Calculated properties

| Compound | Space group | Functional | C24 [GPa] | C25 [GPa] | C26 [GPa] | C34 [GPa] | C35 [GPa] | C36 [GPa] |
|---|---|---|---|---|---|---|---|---|
| Li₂Sr₈B₂₂O₄₃H₂ | P1̄, no. 2 | r2SCAN meta-GGA | -3.2 | -3.0 | -0.9 | -4.2 | 7.4 | 4.1 |